First-principles data

Bi3InMo2O12 (C2/c, No. 15), Sn dopant on a Bi site, crystallographic site 4e, x/a = 0, y/b = 0.16, z/c = 0.25 by r2SCAN with HSE06 band edges -> ZPL energy for electron capture by the 0 charge state 2.02 eV, reorganization energy for electron capture by the q = 0 defect 0.80 eV, average vibrational quantum for electron capture by a centre of charge 0 57 meV, lower bound on the electron–phonon coupling strength (Huang–Rhys S) for electron capture at defect charge 0 14.2, classical nonradiative multiphonon (NMP) barrier for electron capture in charge state 0 0.46 eV, emission peak energy for radiative electron capture in charge state 0 1.21 eV
Li2Pt(IO3)6 (P3, No. 143), Zn dopant on a Li site, on the 1a site, fractional coordinates 0, 0, 0 by r2SCAN with HSE06 band edges -> zero-phonon line (ZPL) for hole capture at q = 0 2.31 eV, structural relaxation energy after a defect of charge 0 captures a hole 1.03 eV, ⟨ħω⟩ (h⁺ capture, initial q = 0) 57 meV, Huang–Rhys factor S (lower bound, hole capture, q = 0) 18.2, classical barrier for nonradiative hole capture in charge state 0 0.40 eV, emission maximum assuming radiative hole capture by a center of charge 0 1.28 eV
Sr2TbAlSe5 (Cmc2_1, No. 36), Zr dopant on a Tb site by r2SCAN+rVV10 with HSE06 band edges (remark: further charges may be stable) -> zero-phonon line (ZPL) for hole capture at q = 0 1.77 eV, structural relaxation energy after a defect of charge 0 captures a hole 0.34 eV, ⟨ħω⟩ (h⁺ capture, initial q = 0) 22 meV, Huang–Rhys factor S (lower bound, hole capture, q = 0) 15.0, classical barrier for nonradiative hole capture in charge state 0 1.52 eV, emission maximum assuming radiative hole capture by a center of charge 0 1.43 eV
K2SeBr6 (P4/mnc, No. 128), O dopant on a Br site, crystallographic site 4e, x/a = 0, y/b = 0, z/c = 0.24 by r2SCAN+rVV10 with HSE06 band edges -> ZPL energy for electron capture by the 0 charge state 1.30 eV, reorganization energy for electron capture by the q = 0 defect 0.94 eV, average vibrational quantum for electron capture by a centre of charge 0 19 meV, classical nonradiative multiphonon (NMP) barrier for electron capture in charge state 0 0.04 eV
kyawthuite (BiSbO4) (C2/c, No. 15), O vacancy, Wyck. 8f, x/a = 0.1, y/b = 0.09, z/c = 0.96 by r2SCAN with HSE06 band edges (remark: further charges may be stable) -> zero-phonon line (ZPL) for hole capture at q = 0 2.37 eV, structural relaxation energy after a defect of charge 0 captures a hole 1.28 eV, ⟨ħω⟩ (h⁺ capture, initial q = 0) 34 meV, classical barrier for nonradiative hole capture in charge state 0 0.23 eV, emission maximum assuming radiative hole capture by a center of charge 0 1.09 eV, emission bandwidth at 300 K for hole capture by a center of charge 0 0.65 eV
ZrSiO4 (I41/amd), interstitial Zr by r2SCAN with HSE06 band edges -> zero-phonon line (ZPL) for hole capture at q = +2 3.67 eV, structural relaxation energy after a defect of charge +2 captures a hole 0.78 eV, ⟨ħω⟩ (h⁺ capture, initial q = +2) 72 meV, Huang–Rhys factor S (lower bound, hole capture, q = +2) 10.7, classical barrier for nonradiative hole capture in charge state +2 2.70 eV, emission maximum assuming radiative hole capture by a center of charge +2 2.90 eV
NdBi2O4I (P4/mmm, No. 123), Co dopant on a Nd site by r2SCAN with HSE06 band edges (remark: further charges may be stable) -> ZPL energy for electron capture by the 0 charge state 1.26 eV, reorganization energy for electron capture by the q = 0 defect 0.70 eV, average vibrational quantum for electron capture by a centre of charge 0 48 meV, lower bound on the electron–phonon coupling strength (Huang–Rhys S) for electron capture at defect charge 0 14.6, classical nonradiative multiphonon (NMP) barrier for electron capture in charge state 0 0.11 eV, emission peak energy for radiative electron capture in charge state 0 0.56 eV
cristobalite-like GeSe2 (I-42d, No. 122), As dopant on a Ge site by r2SCAN+rVV10 with HSE06 band edges -> ZPL energy for electron capture by the 0 charge state 1.25 eV, reorganization energy for electron capture by the q = 0 defect 0.45 eV, average vibrational quantum for electron capture by a centre of charge 0 20 meV, lower bound on the electron–phonon coupling strength (Huang–Rhys S) for electron capture at defect charge 0 22.3, classical nonradiative multiphonon (NMP) barrier for electron capture in charge state 0 0.35 eV, emission peak energy for radiative electron capture in charge state 0 0.80 eV
CdZnTe2 (P-4m2, No. 115), F dopant on a Te site by r2SCAN+rVV10 with HSE06 band edges -> ZPL energy for electron capture by the 0 charge state 1.13 eV, average vibrational quantum for electron capture by a centre of charge 0 13 meV, classical nonradiative multiphonon (NMP) barrier for electron capture in charge state 0 0.00 eV
orthorhombic Lu2Mo3O12, O vacancy, Wyckoff 8d, x = 0.24, y = 0.32, z = 0.48 by r2SCAN with HSE06 band edges -> zero-phonon line (ZPL) for hole capture at q = +1 3.47 eV, structural relaxation energy after a defect of charge +1 captures a hole 0.92 eV, ⟨ħω⟩ (h⁺ capture, initial q = +1) 76 meV, classical barrier for nonradiative hole capture in charge state +1 1.77 eV, emission maximum assuming radiative hole capture by a center of charge +1 2.55 eV, emission bandwidth at 300 K for hole capture by a center of charge +1 0.65 eV
Sr3Sc2O6 (I4/mmm, No. 139), N dopant on an O site, crystallographic site 4e, x/a = 0, y/b = 0, z/c = 0.3 by r2SCAN with HSE06 band edges (remark: further charges may be stable) -> ZPL energy for electron capture by the 0 charge state 2.45 eV, reorganization energy for electron capture by the q = 0 defect 1.12 eV, average vibrational quantum for electron capture by a centre of charge 0 46 meV, lower bound on the electron–phonon coupling strength (Huang–Rhys S) for electron capture at defect charge 0 24.2, classical nonradiative multiphonon (NMP) barrier for electron capture in charge state 0 0.39 eV, emission peak energy for radiative electron capture in charge state 0 1.32 eV
SrC2O2N2 (R3c, No. 161), N on the O site, Wyckoff 18b, (x, y, z) = (0.14, 0.43, 0.81) by r2SCAN with HSE06 band edges -> ZPL energy for electron capture by the 0 charge state 2.95 eV, reorganization energy for electron capture by the q = 0 defect 1.19 eV, average vibrational quantum for electron capture by a centre of charge 0 94 meV, classical nonradiative multiphonon (NMP) barrier for electron capture in charge state 0 0.65 eV, emission peak energy for radiative electron capture in charge state 0 1.76 eV, emission bandwidth at 300 K for electron capture by a center of charge 0 0.81 eV
AgZnPS4 (Pna21), Al on Zn's site by r2SCAN with HSE06 band edges (remark: further charges may be stable) -> zero-phonon line (ZPL) for hole capture at q = -1 2.44 eV, structural relaxation energy after a defect of charge -1 captures a hole 0.63 eV, ⟨ħω⟩ (h⁺ capture, initial q = -1) 33 meV, Huang–Rhys factor S (lower bound, hole capture, q = -1) 19.1, classical barrier for nonradiative hole capture in charge state -1 1.30 eV, emission maximum assuming radiative hole capture by a center of charge -1 1.81 eV
xenotime YPO4, C dopant on an O site by r2SCAN with HSE06 band edges (remark: further charges may be stable) -> zero-phonon line (ZPL) for hole capture at q = -1 4.14 eV, structural relaxation energy after a defect of charge -1 captures a hole 1.08 eV, ⟨ħω⟩ (h⁺ capture, initial q = -1) 83 meV, Huang–Rhys factor S (lower bound, hole capture, q = -1) 13.1, classical barrier for nonradiative hole capture in charge state -1 2.15 eV, emission maximum assuming radiative hole capture by a center of charge -1 3.05 eV
NaSi (C2/c), As on Si's site, site 8f at 0.06 0.2 0.69 by r2SCAN with HSE06 band edges -> zero-phonon line (ZPL) for hole capture at q = 0 0.97 eV, structural relaxation energy after a defect of charge 0 captures a hole 0.84 eV, ⟨ħω⟩ (h⁺ capture, initial q = 0) 18 meV, Huang–Rhys factor S (lower bound, hole capture, q = 0) 45.4, classical barrier for nonradiative hole capture in charge state 0 0.00 eV
Mg2SiO4 (Cmc2_1, No. 36), O self-interstitial by r2SCAN with HSE06 band edges -> zero-phonon line (ZPL) for hole capture at q = -2 3.87 eV, classical barrier for nonradiative hole capture in charge state -2 0.15 eV
wurtzite ZnO (P63mc), interstitial O by r2SCAN with HSE06 band edges (remark: further charges may be stable) -> zero-phonon line (ZPL) for hole capture at q = -2 2.30 eV, structural relaxation energy after a defect of charge -2 captures a hole 0.61 eV, ⟨ħω⟩ (h⁺ capture, initial q = -2) 49 meV, Huang–Rhys factor S (lower bound, hole capture, q = -2) 12.5, classical barrier for nonradiative hole capture in charge state -2 1.17 eV, emission maximum assuming radiative hole capture by a center of charge -2 1.69 eV
BaMgAsF (P4/nmm, No. 129), Cr dopant on a Mg site by r2SCAN with HSE06 band edges -> zero-phonon line (ZPL) for hole capture at q = -1 1.31 eV, structural relaxation energy after a defect of charge -1 captures a hole 0.50 eV, ⟨ħω⟩ (h⁺ capture, initial q = -1) 22 meV, emission maximum assuming radiative hole capture by a center of charge -1 0.81 eV
berndtite (SnS2) (P-3m1, No. 164), Sb dopant on a Sn site by r2SCAN+rVV10 with HSE06 band edges -> zero-phonon line (ZPL) for hole capture at q = 0 1.45 eV, structural relaxation energy after a defect of charge 0 captures a hole 0.40 eV, ⟨ħω⟩ (h⁺ capture, initial q = 0) 32 meV, Huang–Rhys factor S (lower bound, hole capture, q = 0) 12.3, classical barrier for nonradiative hole capture in charge state 0 0.70 eV, emission maximum assuming radiative hole capture by a center of charge 0 1.05 eV
Ba2CaPd3O6 (Fmmm, No. 69), O vacancy, frac. coords [0.19, 0.12, 0.4], Wyckoff 32p by r2SCAN with HSE06 band edges (remark: further charges may be stable) -> zero-phonon line (ZPL) for hole capture at q = -1 2.10 eV, structural relaxation energy after a defect of charge -1 captures a hole 0.65 eV, ⟨ħω⟩ (h⁺ capture, initial q = -1) 46 meV, classical barrier for nonradiative hole capture in charge state -1 0.80 eV, emission maximum assuming radiative hole capture by a center of charge -1 1.44 eV, emission bandwidth at 300 K for hole capture by a center of charge -1 0.48 eV
K-phase YSiO2N (C2/c, No. 15), Mg dopant on an Y site, crystallographic site 4e, x/a = 0, y/b = 0.01, z/c = 0.25 by r2SCAN with HSE06 band edges (remark: further charges may be stable; By its imaginary polar vibration the perfect crystal would distort at 0 K, and these numbers are for the undistorted form) -> ZPL energy for electron capture by the 0 charge state 4.24 eV, reorganization energy for electron capture by the q = 0 defect 1.48 eV, average vibrational quantum for electron capture by a centre of charge 0 72 meV, classical nonradiative multiphonon (NMP) barrier for electron capture in charge state 0 1.30 eV, emission peak energy for radiative electron capture in charge state 0 2.77 eV, emission bandwidth at 300 K for electron capture by a center of charge 0 0.82 eV
K2LiAlP2 (Ibam, No. 72), Tm dopant on a Li site by r2SCAN with HSE06 band edges -> zero-phonon line (ZPL) for hole capture at q = +1 1.62 eV, structural relaxation energy after a defect of charge +1 captures a hole 0.18 eV, emission maximum assuming radiative hole capture by a center of charge +1 1.44 eV, emission bandwidth at 300 K for hole capture by a center of charge +1 0.23 eV
calcite-type ScBO3, B vacancy by r2SCAN with HSE06 band edges -> ZPL energy for electron capture by the -2 charge state 3.55 eV, reorganization energy for electron capture by the q = -2 defect 1.16 eV, average vibrational quantum for electron capture by a centre of charge -2 63 meV, lower bound on the electron–phonon coupling strength (Huang–Rhys S) for electron capture at defect charge -2 18.4, classical nonradiative multiphonon (NMP) barrier for electron capture in charge state -2 1.23 eV, emission peak energy for radiative electron capture in charge state -2 2.39 eV
Sr3GeO5 (P4/ncc, No. 130), Eu dopant on a Sr site, on the 4c site with fractional coordinates (0.25, 0.25, -0.01) by r2SCAN with HSE06 band edges -> zero-phonon line (ZPL) for hole capture at q = 0 2.59 eV